{"formula": "CuNb3O8", "sg": "P21/c, monoclinic", "xc": "PBE+D3", "conventional cell volume [Å³]": 557.3, "number of formula units Z": 4, "volume per atom [Å³]": 11.61}
{"formula": "K2S", "sg": "Fm-3m, cubic", "xc": "LDA", "conventional cell volume (12 atoms) [Å³]": 368.1}
{"formula": "Li2ZnSi", "sg": "F-43m", "xc": "PBEsol", "conventional cell volume (16 atoms) [Å³]": 212.5}
{"formula": "F6MnZr", "sg": "R-3, rhombohedral", "xc": "mBEEF", "conventional cell volume (hexagonal axes, Z = 3) [Å³]": 418.7}
{"formula": "Cl14K6V3", "sg": "P3, trigonal", "xc": "r2SCAN+U+rVV10", "conventional cell volume (23 atoms) [Å³]": 634.8}
{"formula": "Au5Pt3", "sg": "P4mm, tetragonal", "xc": "PET-OMat-S (machine-learned potential)", "conventional cell volume (8 atoms) [Å³]": 135.8, "volume per atom [Å³]": 16.97}
{"formula": "BaCdI4", "sg": "P4/nbm", "xc": "HSE06+D3", "conventional cell volume (12 atoms) [Å³]": 483.2}
{"formula": "As3Ca3Mg6PSb2", "sg": "P31m, trigonal", "xc": "r2SCAN", "conventional cell volume (15 atoms) [Å³]": 370.8}
{"formula": "O2V(R)", "xc": "PBEsol", "conventional cell volume [Å³]": 57.83, "number of formula units Z": 2, "volume per atom [Å³]": 9.639}
{"formula": "Ru3PtGa4", "sg": "R-3m", "xc": "SevenNet-l3i5 (machine-learned potential)", "conventional cell volume (hexagonal axes, Z = 3) [Å³]": 341.7}
{"formula": "Co4Fe2GeIn", "sg": "R-3m, rhombohedral", "xc": "PBE", "conventional cell volume (hexagonal axes, Z = 3) [Å³]": 302.4}
{"formula": "wurtzite-derived Mg2N3P", "xc": "PET-OMAD-S (machine-learned potential)", "conventional cell volume (Z = 4) [Å³]": 260.2}